First-principles data

* Ti8O15 (space group P-1): r²SCAN+U and HSE06 optical permittivity ε_opt 6.78, ε0 − ε∞ 44.0, real part of the refractive index 2.60, birefringence δ 0.648, sub-bandgap reflectance 0.198, electronic contribution to the polarizability 38.4 Å³ per formula unit
* FeZr2S4 (space group Cm, no. 8): r²SCAN and PBEsol+U optical permittivity ε_opt 23.4, ε0 − ε∞ 8.97, real part of the refractive index 4.83, birefringence δ 1.640, sub-bandgap reflectance 0.432, electronic contribution to the polarizability 29.4 Å³ per formula unit
* CeHf7O16 (space group P1, no. 1): r2SCAN meta-GGA optical permittivity ε_opt 5.03, ε0 − ε∞ 19.4, real part of the refractive index 2.24, birefringence δ 0.051, sub-bandgap reflectance 0.147, electronic contribution to the polarizability 37.7 Å³ per formula unit
* TmP5 (space group P2_1/m, no. 11): HSE06 hybrid DFT optical permittivity ε_opt 10.7, real part of the refractive index 3.28, birefringence δ 0.175, sub-bandgap reflectance 0.283, electronic contribution to the polarizability 21.8 Å³ per formula unit
* FeSb(PO4)2 (space group P2_1/m, no. 11): r²SCAN+U+rVV10 and HSE06 optical permittivity ε_opt 3.65, ε0 − ε∞ 11.0, real part of the refractive index 1.91, birefringence δ 0.191, sub-bandgap reflectance 0.098, electronic contribution to the polarizability 16.7 Å³ per formula unit
* Zn2NCl (space group Pna2_1, no. 33): r2SCAN meta-GGA (remark: has imaginary modes) optical permittivity ε_opt 4.34, ε0 − ε∞ 13.8, real part of the refractive index 2.08, birefringence δ 0.047, sub-bandgap reflectance 0.124, electronic contribution to the polarizability 8.48 Å³ per formula unit
* CdSeO3 (space group Pnma): r2SCAN meta-GGA optical permittivity ε_opt 3.88, ε0 − ε∞ 6.80, real part of the refractive index 1.97, birefringence δ 0.119, sub-bandgap reflectance 0.107, electronic contribution to the polarizability 7.97 Å³ per formula unit
* Zn3As2O6 (space group Pbam, no. 55): HSE06 hybrid DFT optical permittivity ε_opt 3.06, real part of the refractive index 1.75, birefringence δ 0.063, sub-bandgap reflectance 0.074, electronic contribution to the polarizability 16.7 Å³ per formula unit [expt.: refractive index = 1.79 (reinerite, at 589 nm, middle principal value)]
* BaAg2F6 (space group P-31m, no. 162): PBEsol+U optical permittivity ε_opt 2.78, ε0 − ε∞ 5.20, real part of the refractive index 1.67, birefringence δ 0.271, sub-bandgap reflectance 0.062, electronic contribution to the polarizability 14.5 Å³ per formula unit
* TlBaVO4 (space group Pnma, no. 62): HSE06 hybrid DFT optical permittivity ε_opt 3.91, real part of the refractive index 1.98, birefringence δ 0.060, sub-bandgap reflectance 0.108, electronic contribution to the polarizability 14.4 Å³ per formula unit
* K3CoF6 (space group C2/m, no. 12): r²SCAN+U and HSE06 optical permittivity ε_opt 2.07, ε0 − ε∞ 5.06, real part of the refractive index 1.44, birefringence δ 0.008, sub-bandgap reflectance 0.032, electronic contribution to the polarizability 10.2 Å³ per formula unit
* 1T-TiS2: HSE06 hybrid DFT optical permittivity ε_opt 11.9, real part of the refractive index 3.45, birefringence δ 1.320, sub-bandgap reflectance 0.303, electronic contribution to the polarizability 10.8 Å³ per formula unit [expt.: electronic permittivity = 13.7 (in the basal plane, infrared reflectivity), refractive index = 3.79 (at 589 nm, only one index listed)]